{"compound": "SnCsI₃", "space_group": "R3̄m", "method": "GGA-PBEsol", "unit cell volume (hexagonal axes, 15 atoms) [Å³]": 691.3, "volume per atom [Å³]": 46.09}
{"compound": "simple cubic BiBaO₃", "method": "GGA-PBEsol", "unit cell volume (Z = 1) [Å³]": 82.70}
{"compound": "Mg₆Si₂SO", "space_group": "C2/m", "method": "GGA-PBEsol", "unit cell volume [Å³]": 354.3, "number of formula units Z": 2}
{"compound": "ZnRb₄Sb₂", "space_group": "R3̄m", "method": "PET-OMAD-S (machine-learned potential)", "unit cell volume (hexagonal axes, Z = 3) [Å³]": 962.2, "volume per atom [Å³]": 45.82}
{"compound": "TiPt₂O₆", "space_group": "Pnn2", "method": "r²SCAN", "unit cell volume (18 atoms) [Å³]": 191.9}
{"compound": "BiNaS₂", "space_group": "R3̄m", "method": "PW91", "unit cell volume (hexagonal axes, 12 atoms) [Å³]": 292.9, "volume per atom [Å³]": 24.41}
{"compound": "ordered Si₀.₅Ge₀.₅O₂", "space_group": "Cmmm", "method": "GGA-PBEsol", "unit cell volume (12 atoms) [Å³]": 103.0, "volume per atom [Å³]": 8.579}
{"compound": "PdMgF₄", "space_group": "I4̄", "method": "r²SCAN", "unit cell volume [Å³]": 162.2, "number of formula units Z": 2}
{"compound": "Li2O", "space_group": "Fm-3m", "method": "vdW-DF2", "unit cell volume (12 atoms) [Å³]": 100.2}
{"compound": "Ga₇Co₈Ge₅", "space_group": "P3m1", "method": "r²SCAN", "unit cell volume (Z = 1) [Å³]": 265.6}
{"compound": "PdPtSi₂", "space_group": "Pmc2₁", "method": "SevenNet-0 (machine-learned potential)", "unit cell volume (8 atoms) [Å³]": 122.3}
{"compound": "In₄Ni₅Mn", "space_group": "P4/mmm", "method": "GGA-PBEsol", "unit cell volume (Z = 1) [Å³]": 142.7}
{"compound": "Si₂GeSn", "space_group": "P2/m", "method": "PET-OMat-S (machine-learned potential)", "unit cell volume [Å³]": 198.0, "number of formula units Z": 2}
{"compound": "Pt2S2SeTe", "space_group": "Pm", "method": "PBE+D3(BJ)", "unit cell volume (12 atoms) [Å³]": 232.2}
{"compound": "Nd3Ir4Ge13", "space_group": "Pm-3n", "method": "r²SCAN", "unit cell volume (40 atoms) [Å³]": 750.8, "volume per atom [Å³]": 18.77}
{"compound": "Al₂AgPtTi₂", "space_group": "P6̄m2", "method": "GGA-PBEsol", "unit cell volume (6 atoms) [Å³]": 93.01}